compound & space group & theory & remark & result \\
\hline
Ca2CoRh3 & R-3m & AM05 & another spin order may be lower & net magnetic moment 1.63 μB per formula unit \\
CsLi2Sb & R-3m & r2SCAN+rVV10 & - & magnetic moment per formula unit 0.00 μB \\
rock-salt titanium monocarbide & Fm-3m & r2SCAN meta-GGA & - & total spin moment per formula unit 0.00 μB \\
CsTiBO4 & P6_3mc & r2SCAN meta-GGA & - & net moment per formula unit 0.00 μB \\
LiCr4Ga8 & I4/mmm & r2SCAN meta-GGA & - & magnetic moment 0.00 μB per formula unit \\
TiCoSi & Pnma & DFT (PBEsol) & - & total magnetic moment 0.00 μB per formula unit \\
RbPuO(AsO4) & C2/c & r2SCAN meta-GGA & - & magnetic moment 4.0 μB/formula unit \\
Cs10Rb2TiPb5Sn3S4 & P21/m & r2SCAN+rVV10 & - & net moment 0.00 μB/formula unit \\
Tl2CuAlF6 & Fm-3m & r2SCAN meta-GGA & - & net magnetic moment per f.u. 0.00 Bohr magnetons \\
K4Li2CaSiAs4 & I-42m & r2SCAN meta-GGA & - & total spin moment 0.00 μB per formula unit \\
Bi3S4 & R-3m & r2SCAN+D4 & - & magnetic moment 0.00 μB/formula unit \\
Hg2GeSe4 & I-4 & r2SCAN meta-GGA & - & net magnetic moment 0.00 μB per formula unit \\
TlScTi7O16 & P1 & r2SCANh & - & total magnetic moment 0.00 μB per formula unit \\
RbNaS & P4/nmm & r2SCAN+rVV10 & - & total magnetic moment 0.00 μB per formula unit \\
MgSc3Co2 & P4/mmm & r2SCAN+rVV10 & - & magnetic moment 1.07 μB per formula unit \\
CsIn3Sb2Te2 & I-4m2 & r2SCAN+rVV10 & - & total magnetic moment 0.00 μB per formula unit \\
InSi6 & P-3m1 & r2SCAN meta-GGA & - & net moment per formula unit 0.00 μB \\
Sr3LaAs2Te & C2 & r2SCAN meta-GGA & - & total spin moment 0.00 μB/formula unit \\
FeNi2HgN & P4/mmm & PBEsol+SOC & another spin order may be lower & net moment 2.21 μB/formula unit \\
SrMn(PO4)2 & C2/m & r2SCAN+U & - & total spin moment 0.00 μB per formula unit \\
(C3H6O)(Br2) & C2/c & r2SCAN+D4 & - & magnetic moment per formula unit 0.00 μB \\
LaAlO & P4/nmm & r2SCAN meta-GGA & - & net moment 0.00 μB/formula unit \\
HfZrTa4Nb4 & P4/m & r2SCAN meta-GGA & - & total spin moment 0.00 μB/formula unit \\
GeIr2Se2S & P21 & r2SCAN+rVV10 & - & total magnetic moment 0.00 μB/formula unit \\
Rh3Sn2Bi & P6/mmm & r2SCAN meta-GGA & - & total magnetic moment 0.00 μB per formula unit \\
potassium pentavanadate & P31m & r2SCAN+rVV10 & - & net magnetic moment 0.00 μB/formula unit \\
Cs2AuScBr6 & I4/mmm & r2SCAN+rVV10 & - & magnetic moment 0.00 μB per formula unit \\
MgCrSiO5 & C2/c & r2SCAN+U & - & net moment per formula unit 0.00 μB \\
NaSc4P4 & I4/mmm & r2SCAN meta-GGA & - & net magnetic moment 0.49 μB/formula unit \\
Ho5Pt3 & P63/mcm & r2SCAN meta-GGA & 4f moments left out & total magnetic moment 0.00 μB per formula unit \\
BiBeSiBO6 & Pca2_1 & r2SCAN+rVV10 & - & total spin moment 0.00 μB per formula unit \\
Ti2Co4Ga3 & P-3m1 & r2SCAN meta-GGA & - & total spin moment 4.87 μB per formula unit \\